Computed values

At the DFT (r2SCAN) level, the La 3d XPS peak of LaTaO₄ (lanthanum tantalum oxide) in No. 61 (reference: fcc lanthanum, in space group 225) shows a core-level binding energy shift due to initial-state effects of -2.97 eV.
According to r2SCAN+rVV10, Ga₂Se₂S in No. 44 (at 600 K) has a phonon thermal conductivity along the a axis of 7.0 W/(m·K), a lattice thermal conductivity along the b axis of 3.4 W/(m·K) and a phonon thermal conductivity parallel to c of 3.0 W/(m·K).
At the r2SCAN+rVV10 level, amorphous 66.7SiO₂·33.3PbO (remark: a learned potential made the glass) shows a specific heat capacity in the harmonic approximation at 500 K of 0.479 J g⁻¹ K⁻¹ and a specific heat capacity in the harmonic approximation at 600 K of 0.504 J g⁻¹ K⁻¹.
At the DFT (r2SCAN) level, intermetallic La₂MgCo in No. 123 shows a CIELAB lightness of 80, a CIELAB a* of -1, a color parameter b* of -3 and a CIELAB chroma of 3.
At the r2SCAN+U level, Mo₃O₄ (molybdenum oxide) in No. 141 (remark: the magnetic order is undecided) shows a site magnetic moment (max.) of 2.32 μB and a spontaneous magnetization of 0.00 T.
According to hybrid DFT (HSE06), substitutional carbon on the oxygen site in InSiO₃ in No. 162 has a (+4/+2) charge transition level above the VBM of 1.46 eV, a (+4/+2) charge transition level below the CBM of 2.89 eV, a (+2/0) charge transition level above the VBM of 2.09 eV, a (+2/0) charge transition level below the CBM of 2.26 eV, a (0/−1) charge transition level above the VBM of 2.17 eV and a (0/−1) charge transition level below the CBM of 2.18 eV.
According to DFT (r2SCAN), GeTe₂O₆ in No. 14 has a one-dimensional rms displacement of Ge atoms at 0 K of 0.036 Å, a one-dimensional rms displacement of Te atoms at 0 K of 0.035 Å and a one-dimensional rms displacement of O atoms at 0 K of 0.058 Å.
At the r2SCAN+U+rVV10 level, Mn2SiO3(OH)2·H2O in Pca21 shows a modulus of rigidity of 32 GPa and a Young's modulus (Y) of 86 GPa.
According to hybrid DFT (HSE06), ζ′-SnAu₅ (-0.75% uniaxial strain along [0001]) has a D(E) averaged from about 0.2 eV below to about 0.2 eV above EF of 0.224 states/eV per atom, an energy relative to the unstrained structure of 0.372 meV/atom and an applied uniaxial stress (σ > 0 for tension) of -0.685 GPa.
According to DFT (r2SCAN), intermetallic MoCr₅AlGa in No. 25 (-2.4% biaxial strain in the (001) plane) has a D(E) averaged from about 0.2 eV below to about 0.2 eV above EF of 0.654 states/eV per atom, an energy relative to the unstrained structure of 22.30 meV/atom and an average in-plane stress (σxx + σyy)/2 (tensile > 0) of -12.46 GPa.
According to DFT (r2SCAN), intermetallic Nb₂FePd in No. 123 has a Weiss constant θ of 275 K.
According to r2SCAN+rVV10, C₁₈H₁₁BF₂N₂O₂ in No. 4 has a distance to the convex hull of 261 meV/atom, a cohesive energy of 5.52 eV per atom and a ρ_calc of 1.61 g cm⁻³.
At the DFT (r2SCAN) level, intermetallic Zr₃Rh in No. 123 shows an imaginary dielectric function ε2 (interband only) at 3 eV of 13 and an imaginary dielectric function ε2 (interband only) at 5 eV of 9.5.
At the DFT (r2SCAN) level, intermetallic Fe₂Ni₆Ir in No. 12 shows a formation enthalpy of -0.07 eV per atom.
According to DFT (r2SCAN), NiGaS₂ (nickel gallium sulfide) in No. 160 has a dNN(Ni–S) of 2.18 Å and a dNN(Ga–S) of 2.24 Å.
At the HSE12s level, BiSr₂SbO₄BrCl in No. 6 (at 2 GPa) shows a calculated band-gap energy of 4.51 eV.
According to r2SCAN+rVV10, the Cmc2₁ Sr₂Nb₂O₇ (010)/P4̄m2 AlInP₂ (100) [zincblende (110)] interface has a work of interfacial separation of 1.25 J m⁻², a minimum interfacial distance of 1.88 Å and an interface dipole of -2.02 eV.
At the DFT (PBEsol) level, WMoIrCu in Pmm2 shows a D(E) averaged from about 0.2 eV below to about 0.2 eV above EF of 0.673 states/eV per atom and a mean Fermi velocity ⟨vF⟩ of 4.091 10⁵ m/s.
At the DFT (r2SCAN) level, intermetallic La₃Mg₅Ag₂ in No. 127 shows a Drude plasma energy ħΩ_p of 2.33 eV, an RMS Fermi velocity of 2.95 ×10⁵ m/s, a resistivity–mean free path product (ρλ) of 28.9 ×10⁻¹⁶ Ω m², a lowest Drude plasma frequency of 1.42 eV, a largest principal plasma frequency of 3.50 eV and a ρ × λ (best axis) of 13.7 ×10⁻¹⁶ Ω m².
At the DFT (r2SCAN) level, ZrTlCsTe₂Se in No. 14 shows a ρ_calc of 5.60 g cm⁻³ and a cohesive energy of 3.70 eV per atom.
According to DFT (r2SCAN), Al₅P₄As in No. 82 (at 0.5 GPa) (remark: without LO-TO splitting) has a highest Γ-point phonon frequency of 440 cm⁻¹.
At the Boltzmann equation in the hybrid HSE06 level, ZnSiO₃ in No. 67 shows a HSE06 BTE fraction of phonon thermal conductivity arising from intermode tunneling at room temperature of 11.00 %, a κL,max/κL,min at room temperature (HSE06, BTE) of 2.97, a κL along the lowest-κ direction at room temperature (HSE06, BTE) of 2.56 W/(m·K), a mean ratio of phonon linewidth to phonon frequency at room temperature from the Boltzmann equation with HSE06 force constants of 3.90 % and an average lattice thermal conductivity at room temperature (HSE06) of 4.47 W/(m·K).
At the DFT (r2SCAN) level, Ca₂ScRh₄As₃ (calcium scandium rhodium arsenide) in No. 115 shows a modulus of rigidity of 46.1 GPa, a Young's modulus (Y) of 123 GPa, a transverse contraction ratio of 0.34, a ρ_calc of 6.99 g cm⁻³, a modulus of hydrostatic compression of 126 GPa and an elastic anisotropy index Aᵁ of 0.34.
According to DFT (r2SCAN), intermetallic Pd₂Cu₂In in No. 12 has a volume of 14.7 Å^3/atom.